With r2SCAN, we obtain for NbSb (P2₁3) a plasma frequency of 3.22 eV, a rms Fermi velocity of 3.23 ×10⁵ m/s and a resistivity times mean free path of 15.7 ×10⁻¹⁶ Ω m².
With r2SCAN, we obtain for BaIn₆Sn₂ (P4/mmm) a plasma frequency of 4.82 eV, a rms Fermi velocity of 7.45 ×10⁵ m/s, a resistivity times mean free path of 16.9 ×10⁻¹⁶ Ω m², a lowest plasma frequency of 4.50 eV, a highest plasma frequency of 4.98 eV and a resistivity times mean free path along best axis of 15.9 ×10⁻¹⁶ Ω m².
Calculations on Ru₅Ir (Cm) with r2SCAN yield a plasma frequency of 8.04 eV, a rms Fermi velocity of 6.63 ×10⁵ m/s, a resistivity times mean free path of 5.22 ×10⁻¹⁶ Ω m², a lowest plasma frequency of 7.50 eV, a highest plasma frequency of 8.36 eV and a resistivity times mean free path along best axis of 4.60 ×10⁻¹⁶ Ω m².
With r2SCAN, we obtain for Y2MgCo5B2 (P4/mbm) a plasma frequency of 2.79 eV, a rms Fermi velocity of 2.80 ×10⁵ m/s, a resistivity times mean free path of 19.0 ×10⁻¹⁶ Ω m², a lowest plasma frequency of 2.21 eV, a highest plasma frequency of 3.69 eV and a resistivity times mean free path along best axis of 11.2 ×10⁻¹⁶ Ω m².
Calculations on La₂ScPt₂ (P4/mbm) with r2SCAN yield a plasma frequency of 2.86 eV, a rms Fermi velocity of 2.61 ×10⁵ m/s, a resistivity times mean free path of 17.6 ×10⁻¹⁶ Ω m², a lowest plasma frequency of 2.70 eV, a highest plasma frequency of 3.15 eV and a resistivity times mean free path along best axis of 14.6 ×10⁻¹⁶ Ω m².
Calculations on Ca₂ScIn₃ (Cmmm) with r2SCAN yield a plasma frequency of 4.06 eV, a rms Fermi velocity of 6.04 ×10⁵ m/s, a resistivity times mean free path of 19.2 ×10⁻¹⁶ Ω m², a lowest plasma frequency of 3.49 eV, a highest plasma frequency of 4.59 eV and a resistivity times mean free path along best axis of 15.1 ×10⁻¹⁶ Ω m².
Calculations on La₁₀Ga₃Te₃ (P-62m) with r2SCAN yield a plasma frequency of 1.77 eV, a rms Fermi velocity of 2.20 ×10⁵ m/s, a resistivity times mean free path of 40.2 ×10⁻¹⁶ Ω m², a lowest plasma frequency of 1.36 eV, a highest plasma frequency of 2.38 eV and a resistivity times mean free path along best axis of 27.1 ×10⁻¹⁶ Ω m².
With r2SCAN, we obtain for Cu₂PtGa (Pmmn) a plasma frequency of 6.60 eV, a rms Fermi velocity of 8.75 ×10⁵ m/s, a resistivity times mean free path of 10.3 ×10⁻¹⁶ Ω m², a lowest plasma frequency of 5.71 eV, a highest plasma frequency of 7.57 eV and a resistivity times mean free path along best axis of 7.85 ×10⁻¹⁶ Ω m².
Calculations on Sr2Ag3In2 (Cmcm) with r2SCAN yield a plasma frequency of 3.54 eV, a rms Fermi velocity of 5.60 ×10⁵ m/s, a resistivity times mean free path of 24.5 ×10⁻¹⁶ Ω m², a lowest plasma frequency of 2.83 eV, a highest plasma frequency of 3.92 eV and a resistivity times mean free path along best axis of 20.9 ×10⁻¹⁶ Ω m².
Calculations on Ba₃In₂Sb₄ (C2/m) with r²SCAN+rVV10 yield a plasma frequency of 0.98 eV, a rms Fermi velocity of 3.41 ×10⁵ m/s, a resistivity times mean free path of 188 ×10⁻¹⁶ Ω m², a lowest plasma frequency of 0.37 eV, a highest plasma frequency of 1.53 eV and a resistivity times mean free path along best axis of 83.5 ×10⁻¹⁶ Ω m².
Calculations on La₈Bi₃SbTe₄ (R-3m) with r²SCAN+rVV10 yield a plasma frequency of 3.56 eV, a rms Fermi velocity of 6.14 ×10⁵ m/s, a resistivity times mean free path of 24.8 ×10⁻¹⁶ Ω m², a lowest plasma frequency of 3.49 eV, a highest plasma frequency of 3.68 eV and a resistivity times mean free path along best axis of 23.4 ×10⁻¹⁶ Ω m².
With r2SCAN, we obtain for Zr5Ir (C2/m) a plasma frequency of 3.90 eV, a rms Fermi velocity of 3.32 ×10⁵ m/s, a resistivity times mean free path of 11.5 ×10⁻¹⁶ Ω m², a lowest plasma frequency of 3.22 eV, a highest plasma frequency of 4.95 eV and a resistivity times mean free path along best axis of 7.23 ×10⁻¹⁶ Ω m².